First-principles data

Task: estimate the r2SCAN and r2SCAN+rVV10 result for trigonal ordered CdSe0.8S0.2 in P3m1.
Answer: wavenumber of the highest-lying longitudinal polar phonon 290 cm⁻¹

Q: What does DFT (r2SCAN) give for SrAg2GeSe2S2 in C2?
A: The wavenumber of the highest-lying longitudinal polar phonon is 398 cm⁻¹.

Q: What does DFT (r2SCAN) give for double perovskite Ba2ScNbO6?
A: The wavenumber of the highest-lying longitudinal polar phonon is 698 cm⁻¹.

Q: What does DFT (r2SCAN) give for orthorhombic Dy3TaO7 in C222_1?
A: The wavenumber of the highest-lying longitudinal polar phonon is 893 cm⁻¹.

Q: What does DFT (r2SCAN) give for monoclinic SiP2O7 in P21/c?
A: The wavenumber of the highest-lying longitudinal polar phonon is 1318 cm⁻¹.

Q: What does DFT (r2SCAN) give for cubic ZnAl2Se4 (zinc aluminum selenide) in Fd-3m?
A: The wavenumber of the highest-lying longitudinal polar phonon is 386 cm⁻¹.

Task: estimate the DFT (r2SCAN) result for Ca5N2S2 in C2/m.
Answer: wavenumber of the highest-lying longitudinal polar phonon 498 cm⁻¹

Q: What does r2SCAN+U+rVV10 and HSE06 give for orthorhombic VOBr (vanadium(III) oxide bromide) in Pmmn?
A: The wavenumber of the highest-lying longitudinal polar phonon is 713 cm⁻¹.

Task: estimate the r2SCAN and r2SCAN+rVV10 result for rhombohedral IrTe6I3 in R-3c.
Answer: wavenumber of the highest-lying longitudinal polar phonon 179 cm⁻¹

Task: estimate the r2SCAN+U and HSE06 result for ZrV3O9 in Cc.
Answer: wavenumber of the highest-lying longitudinal polar phonon 1018 cm⁻¹

Q: What does DFT (r2SCAN) give for orthorhombic BaGe6N8 in Imm2?
A: The wavenumber of the highest-lying longitudinal polar phonon is 933 cm⁻¹.

Q: What does r2SCAN and r2SCAN+rVV10 give for tetragonal Cu6TaVTe8 in P-4m2?
A: The wavenumber of the highest-lying longitudinal polar phonon is 300 cm⁻¹.

Task: estimate the DFT (r2SCAN) result for triclinic Ba3Si2B6O16 in P-1.
Answer: wavenumber of the highest-lying longitudinal polar phonon 1448 cm⁻¹

Task: estimate the r2SCAN and r2SCAN+rVV10 result for BaAg2SiTeSe3 in P1.
Answer: wavenumber of the highest-lying longitudinal polar phonon 426 cm⁻¹

Task: estimate the r2SCAN and r2SCAN+rVV10 result for monoclinic AlCl3 (aluminium trichloride) in C2/m.
Answer: wavenumber of the highest-lying longitudinal polar phonon 496 cm⁻¹

Q: What does r2SCAN and r2SCAN+rVV10 give for BaAl2S4 in Cccm?
A: The wavenumber of the highest-lying longitudinal polar phonon is 515 cm⁻¹.